## Fe7Se8 (P3121)
r2SCAN results
nearest neighbours (Fe–Se): 2.46 Å

## La3PtSe2 (Immm)
r2SCAN+rVV10 results
nearest neighbours (La–Pt): 2.89 Å
nearest neighbours (La–Se): 3.06 Å

## SrMgSe2 (R-3m, #166)
r2SCAN+rVV10 results
nearest neighbours (Mg–Se): 2.80 Å
nearest neighbours (Sr–Se): 3.06 Å

## Y12MgCu6 (Im-3, #204)
r2SCAN results
nearest neighbours (Cu–Cu): 2.42 Å
nearest neighbours (Y–Cu): 2.74 Å
nearest neighbours (Y–Mg): 3.51 Å

## MgRuF6 (R-3, #148)
r2SCAN results
nearest neighbours (Ru–F): 1.92 Å
nearest neighbours (Mg–F): 1.98 Å

## Ba6Co6O16F (Cm, #8)
r2SCAN+U results
nearest neighbours (Co–O): 1.77 Å
nearest neighbours (Ba–F): 2.63 Å
nearest neighbours (Ba–O): 2.70 Å

## NH4V(NH3)O(PO4) (P2_1, #4)
r2SCAN+U+rVV10 results
nearest neighbours (N–H): 1.02 Å
nearest neighbours (P–O): 1.52 Å
nearest neighbours (V–O): 1.60 Å

## PuS2O9 (P-1, #2)
r2SCAN+U results
nearest neighbours (S–O): 1.42 Å
nearest neighbours (Pu–O): 1.72 Å

## niobium subcarbide (Nb2C) (Pnma, #62)
r2SCAN results
nearest neighbours (Nb–C): 2.18 Å

## NiRuRhPt (I-4m2, #119)
r2SCAN results
nearest neighbours (Ni–Ru): 2.65 Å
nearest neighbours (Rh–Pt): 2.65 Å

## Li2BaZrS4 (I-42m, #121)
r2SCAN results
nearest neighbours (Zr–S): 2.41 Å
nearest neighbours (Li–S): 2.54 Å
nearest neighbours (Ba–S): 3.19 Å

## CaYGa2 (Fm-3m, #225)
r2SCAN results
nearest neighbours (Ca–Ga): 3.12 Å
nearest neighbours (Y–Ga): 3.12 Å